Simulation summary

When Nb3Ni8Pd in I4/mmm is calculated with r²SCAN, the unit-cell volume (Z = 2) is 298.8 Å³ and the volume per atom is 12.45 Å³.
When GaAl2BN4 in I-42m is calculated with r²SCAN, the volume of the conventional unit cell is 149.6 Å³ and the number of atoms in the cell is 16.
When BiSnTe$_{3}$ in No. 148 is calculated with r2SCAN+rVV10, the volume of the unit cell (hexagonal axes, Z = 6) is 1072 Å³.
We ran GGA-PBEsol on Rb$_{4}$Ag$_{2}$PAs in No. 38 and found that its unit-cell volume (16 atoms) is 497.8 Å³.
When ScNbS$_{4}$ in No. 10 is calculated with optB88-vdW, the cell volume (Z = 1) is 126.4 Å³ and the volume per atom is 21.06 Å³.
We ran r²SCAN on Zr$_{2}$Ni$_{2}$Sn in No. 136 and found that its conventional cell volume is 340.6 Å³, its number of atoms in the cell is 20 and its volume per atom is 17.03 Å³.
We ran PET-OMat-S (machine-learned potential) on Fe2Co2Ni3Pt in Fmmm and found that its unit cell volume is 376.3 Å³, its number of formula units Z is 4 and its volume per atom is 11.76 Å³.
We ran r2SCAN+U on Zn$_{2}$V$_{4}$O$_{9}$ in No. 15 and found that its unit cell volume is 620.4 Å³ and its number of formula units Z is 4.
We ran r²SCAN on TaNb in No. 166 and found that its cell volume V (hexagonal axes) is 333.4 Å³, its number of formula units Z is 9 and its volume per atom is 18.52 Å³.
When Y$_{6}$Au$_{4}$AlGa in No. 65 is calculated with r2SCAN+D3(BJ)-ATM, the unit cell volume is 548.7 Å³ and the number of formula units Z is 2.
We ran PBE+U on BaNiCr$_{3}$O$_{8}$ in No. 166 and found that its unit-cell volume (hexagonal axes, 39 atoms) is 574.9 Å³.
We ran vdW-DF3-opt2 on Rb$_{2}$YSbSe$_{2}$S$_{2}$ in No. 166 and found that its unit cell volume (hexagonal axes, Z = 3) is 685.4 Å³.
When Ni$_{4}$Ga$_{3}$Ge in No. 123 is calculated with SevenNet-l3i5 (machine-learned potential) (remark: doubtful: it relaxed to a cell whose proportions differ from the given one's by over 8%), the unit cell volume is 100.4 Å³ and the number of atoms in the cell is 8.
We ran PET-OMAD-S+D3(BJ) (machine-learned potential) on C$_{2}$H$_{6}$IP in No. 61 and found that its volume of the conventional unit cell (Z = 8) is 932.2 Å³ and its volume per atom is 11.65 Å³.
We ran MACE-MPA-0 (machine-learned potential) on PbGaGeH in No. 156 and found that its unit cell volume (4 atoms) is 80.95 Å³.
We ran MACE-MPA-0 (machine-learned potential) on PZT 50/50 in No. 6 (remark: doubtful: it relaxed to a cell whose proportions differ from the given one's by over 8%) and found that its cell volume V (10 atoms) is 179.2 Å³ and its volume per atom is 17.92 Å³.
When Fe3Ge in Pm-3n is calculated with GGA-PBEsol, the conventional cell volume is 93.30 Å³, the number of atoms in the cell is 8 and the volume per atom is 11.66 Å³.
When galena (lead sulfide) in No. 225 is calculated with RPBE, the cell volume is 225.8 Å³ and the number of atoms in the cell is 8.
When iridium(III) sulfide in No. 60 is calculated with r²SCAN, the unit-cell volume is 316.0 Å³ and the number of atoms in the cell is 20.
When La$_{8}$PtCu$_{2}$ in No. 12 is calculated with r²SCAN, the unit cell volume is 660.7 Å³, the number of formula units Z is 2 and the volume per atom is 30.03 Å³.
We ran HSE on beryllium oxide in No. 225 and found that its cell volume V is 46.88 Å³ and its number of formula units Z is 4.
We ran r²SCAN on Bi$_{8}$CuIn$_{3}$Nb$_{4}$O$_{28}$ in No. 1 and found that its unit cell volume is 626.1 Å³ and its number of formula units Z is 1.
We ran r2SCAN+rVV10 on Au$_{2}$GaSn$_{2}$ in No. 36 and found that its unit cell volume is 472.6 Å³ and its number of formula units Z is 4.
When Y$_{2}$Rh$_{5}$Zn$_{2}$Ga in No. 127 is calculated with r²SCAN, the conventional cell volume is 324.6 Å³, the number of atoms in the cell is 20 and the volume per atom is 16.23 Å³.
We ran HISS on Nb$_{4}$Au$_{3}$ in No. 191 and found that its conventional cell volume is 123.5 Å³ and its number of formula units Z is 1.
When SnIr$_{3}$Te$_{5}$ in No. 10 is calculated with r²SCAN, the unit-cell volume is 427.5 Å³ and the number of formula units Z is 2.
We ran PBE+D3(BJ) on WMoSe$_{4}$ in No. 164 and found that its unit-cell volume (12 atoms) is 237.2 Å³ and its volume per atom is 19.76 Å³.
When PtNbSe$_{4}$ in No. 10 is calculated with vdW-DF-cx, the volume of the unit cell is 131.3 Å³ and the number of atoms in the cell is 6.
When K$_{2}$EuSiSe$_{5}$ in No. 14 is calculated with r²SCAN, the unit cell volume (Z = 4) is 1027 Å³ and the volume per atom is 28.52 Å³.
When KSbTe$_{2}$ in No. 227 is calculated with r²SCAN, the cell volume is 2276 Å³ and the number of atoms in the cell is 64.
When zirconium silicate in No. 36 is calculated with GGA-PBEsol, the cell volume is 561.8 Å³ and the number of formula units Z is 4.
When hexagonal Pd2Ge in P-62m is calculated with PET-OMAD-S (machine-learned potential), the volume of the unit cell (Z = 3) is 132.2 Å³.